Simulation summary

Compound  Space group  System  Theory  Remark  Result
SnIn₂PdIr₂Y₃(010) surface  Amm2  top layer half a layer of In, then YPdSn  DFT (r2SCAN)  -  work function φ 3.9 eV
BaV₃B₄O₁₂  P1  -  r²SCAN+U  -  bulk-to-shear modulus ratio 2.43; longitudinal elastic wave velocity (vl) 7.61 km/s; shear wave velocity 3.93 km/s; average sound speed v_avg 4.40 km/s; TD 598 K; amorphous limit of the lattice thermal conductivity 1.8 W m-1 K-1
CoCaF₅  C2/c  -  r²SCAN+U and HSE06  -  static dielectric constant 7
ordered CaZn₀.₅Cd₀.₅Si  C2/m  -  DFT (r2SCAN)  doubtful: the cell and its end members may not have kept one structure  energy of mixing ΔE_mix (reference states: CaZnSi and CaCdSi, both in space group P63/mmc) 8.495 meV per atom